DFT results

crystal, symmetry, functional, m_e* at 15° from a [m_0], electron m* (∥ b) [m_0], electron effective mass at 15° from the normal to the ab plane [m_0]
monoclinic CsRb2YF6, C2/m, r2SCAN meta-GGA, 0.52, 0.53, 0.60